the relaxation of a second structure type (r2SCAN) predicts that BeGeAs2 in I-42d has a DFT-calculated bandgap of the α-NaFeO2-type phase of 0.00 eV.